Computed values

## GaOF in P41212
r2SCAN results
electron Fröhlich coupling constant: 1.90
electron polaron stabilization energy: 128 meV
m*_pol (electron): 0.53 mₑ
hole Fröhlich parameter αh: 5.72
average LO phonon energy: 66 meV

## Ru8Ba7O32 in P1, No. 1
r2SCAN results
mean atomic volume: 17.6 Å^3/atom

## Sn2Ca3 in P43212, No. 96
r2SCAN results
zz component of the Sn electric-field-gradient tensor in its principal axis system: 16.7 ×10²¹ V/m²
Sn quadrupolar asymmetry parameter ηQ: 0.19

## defect chalcopyrite Al2CdSe4
r2SCAN+rVV10 results
ΔHf: -0.95 eV per atom

## PbAs2O6 in P-31m, No. 162, Pb-site vacancy, at the chemical potential limit most favorable to the defect
r2SCAN with HSE06 band edges results
defect formation energy with EF halfway between the VBM and CBM: 0.54 eV

## ceria (CeO2), (001) in-plane biaxial strain of -2.4%
optB86b-vdW+U results
ΔE vs. the undeformed cell: 20.97 meV atom⁻¹
average in-plane normal stress (+ tensile, − compressive): -10.12 GPa

## melt-quenched amorphous 66SnO2·34ZnO
r2SCAN+rVV10 results
remark: a learned potential made the glass
high-frequency dielectric constant ε∞: 4.28
total static dielectric constant: 14.0

## ZnY2Se in R-3m, No. 166
r2SCAN results
reflectance at 450 nm: 33 %
reflectance at 550 nm: 41 %
reflectance at 633 nm: 48 %
reflectance at 650 nm: 48 %

## ordered AuAlSe0.5S1.5 in C2, No. 5
r2SCAN results
calculated direct band gap with SOC: 2.48 eV

## SnV3O8 in P1
PBEsol+U results
wavenumber ν̃ of the most intense IR line: 501 cm^-1
integrated intensity of the strongest infrared absorption band: 1955 km/mol
total infrared absorption intensity: 17080 km/mol
maximum polar-mode LO frequency ωLO: 775 cm^-1

## LaBa2As2Cl (0001) surface in P-3m1, No. 164
r2SCAN results
remark: may be polar
surface energy: 0.59 J/m²

## Be2ZnS3 in Cmc21, No. 36
r2SCAN+rVV10 results
modulus of elasticity in shear: 55 GPa
Young's modulus E: 138 GPa

## Sr3SeTe2 in P-3m1
LDA results
reciprocal of the direction-averaged inverse hole effective mass: 0.368 mₑ

## AgPt2Mg6 in P-3m1, No. 164
r2SCAN results
free-carrier plasma energy without interband screening: 6.45 eV
lowest bare plasma energy over all polarisations: 5.91 eV
energy of the lowest-lying plasmon: 12.71 eV
quasi-static Q_LSPR (−ε1/ε2) at 633 nm: 0.70
absorptance averaged over the solar spectrum in the opaque limit: 27 %
luminous transmittance T_lum for a 10 nm thin film: 29 %

## AlAuY2 in Amm2, No. 38
r2SCAN results
g(EF): 0.69 per eV per atom

## ZnSnP2O7 in P-1
r2SCAN results
constant-volume specific heat (Cv, 298 K): 0.514 kJ/(kg K)

## melt-quenched amorphous Hf16.67Si16.67O66.67, Ta substitutional on Hf
HSE06 results
remark: this method missed its lab check; a learned potential made the glass; only 3 of 6 sites gave a value; often inside a band
standard deviation over sites of the vertical charge transition level above the VBM, charge 0 to -1: 0.08 eV

## Nb4AmKO12 in Amm2, No. 38
r2SCAN results
mean atomic volume: 13.6 Å^3/atom

## Bi2Au3K2Cs in R-3m, No. 166
r2SCAN results
minimum optical phonon frequency ω_min at the Γ point (imaginary modes negative): 23.60 cm^-1

## VNb4Ta in P-3m1, No. 164
r2SCAN results
total magnetic moment per atom: 0.26 Bohr magnetons per atom

## CH10AlFN2O6P2 in Cmcm, No. 63, O-on-F antisite, assuming phase equilibrium with the bulk decomposition products
r2SCAN+rVV10 with HSE06 band edges results
remark: further charges may be stable
E_f(q = 0, EF = E_VBM): 3.33 eV
E_f(q = -1, EF = E_VBM): 6.03 eV

## Mo2InBi3O12 in C2/c, No. 15
r2SCAN results
C46: -1.3 GPa

## ZrAg4F10 in I4/m, No. 87
r2SCAN results
remark: has imaginary modes; without LO-TO splitting
top zone-centre optical mode: 517 cm^-1

## C18H4Br4N4S4 in P-1, No. 2
r2SCAN+D3(BJ) results
mass density: 2.457 g/cc
average nearest-neighbor distance: 1.390 angstrom
unit-cell edge length a: 6.302 angstrom
b lattice parameter: 7.846 angstrom
length of lattice vector c: 10.38 angstrom
first-shell ⟨d⟩ at the Br site: 1.885 angstrom

## HgCu2GeSe2Te2 in Fmm2, No. 42, (010) in-plane biaxial strain of -0.8%
PET-OMAD-S (machine-learned potential) results
minimum optical phonon frequency ω_min at the Γ point (imaginary modes negative): 29.97 cm^-1

## K2Al2O7H6 in Aea2, No. 41
r2SCAN results
zz component of the K electric-field-gradient tensor in its principal axis system: -1.87 ×10²¹ V/m²
K quadrupolar asymmetry parameter ηQ: 0.83
K quadrupolar coupling constant CQ (absolute value): 2.73 MHz
highest NQR transition frequency for K: 1.51 MHz
zz component of the Al electric-field-gradient tensor in its principal axis system: -1.15 ×10²¹ V/m²
Al quadrupolar asymmetry parameter ηQ: 0.51

## CuPd2Fe in P4/mmm, No. 123, double counting: fixed, kelvin: 600
r2SCAN+DMFT at 600 K with a fixed double counting, paramagnetic results
gap in the paramagnetic DMFT spectral function: 0.0 eV
DMFT long-time local moment along one axis in the paramagnetic state, maximum over sites: 2.94 Bohr magnetons
max. local √⟨m_z²⟩ (DMFT): 3.05 Bohr magnetons

## Cs2Cu2AuI6 in C2/m
HSE06 results
calculated minimum direct band gap: 0.77 eV
bandgap calculated with spin–orbit coupling (SOC): 0.68 eV

## Ti3InN2 in P63/mmc, No. 194
PBEsol results
ω_log: 34.4 meV
clean-limit London penetration depth: 85 nm
clean-limit coherence length: 73 nm
superconducting gap variation over the Fermi surface: 54 %
λ⟨ω²⟩: 978 meV²

## BaV2(P2O7)2 in P-1
HSE06 results
calculated minimum direct band gap: 3.29 eV

## C6H15ClN2S in P-1, No. 2
r2SCAN+SOC results
energy separation of the spin-split valence bands: 0.00 meV
valence-band spin-splitting coefficient α: 0.00 eV Å
conduction-band spin splitting: 0.00 meV
coefficient α of the linear-in-k spin splitting in the conduction band: 0.00 eV Å

## lacunar spinel Ti4GaS8
r2SCAN results
ΔHf: -1.46 eV per atom